| Formula | Space group | Theory | Result |
|---|---|---|---|
| LaAuTe2 | R-3m, #166 | PET-MAD-S 1.6 (machine-learned potential) | volume of the conventional unit cell (hexagonal axes, Z = 3) 363.8 Å³ |
| CsCuS | Cmcm, #63 | PET-OMat-S (machine-learned potential) | volume of the conventional unit cell 413.5 Å³; number of formula units Z 4 |